First-principles data

FePt3O8 [P63mc], (0001) surface, ending in 3 O over O and, on the other side, ending in Fe over 4 O by DFT-r2SCAN => averaged surface energy E_surf 0.41 J/m², mean tensile surface stress τ (in-plane average) -0.6 N/m
Cd2 Hg1 Se1 Te2 [Cmc21], electron carriers by HSE06 + spin-orbit coupling => maximum S²σ/τ at 300 K 1.0 ×10¹⁰ W/(m K² s), maximum S²σ/τ at 600 K 2.8 ×10¹⁰ W/(m K² s), maximum S²σ/τ at 900 K 5.1 ×10¹⁰ W/(m K² s)
B1 C1 Pd1 Y1 [P4/nmm] by DFT-r2SCAN => reflectance (λ = 450 nm) 42 %, reflectance (λ = 550 nm) 41 %, reflectance (λ = 633 nm) 39 %, reflectance (λ = 650 nm) 39 %
KMnTc2O8 [P-3m1] by DFT-r2SCAN => TC 162 K, magnetic transition temperature from mean-field theory (MFT) 265 K, Curie–Weiss θ 265 K, total magnon bandwidth W_mag 52 meV
In3AlP4 [P-43m], Mn on In's site by DFT-HSE06 => acceptor level (-1/0) above Ev 0.33 eV, acceptor level (-1/0) below Ec 1.68 eV
Ba2 O18 Pb1 V6 [C222] by MACE-MPA-0 (machine-learned potential) => Debye temperature from elastic wave velocities 277.1 K
ordered ZrS0.8Se1.2 [P3m1] by HSE06+D3(BJ) => calculated VBM–CBM gap 1.03 eV
Ag4 Ba1 F12 [Im-3m] by DFT-r2SCAN => interband imaginary permittivity ε″ at 3 eV 0.55, interband imaginary permittivity ε″ at 5 eV 0.14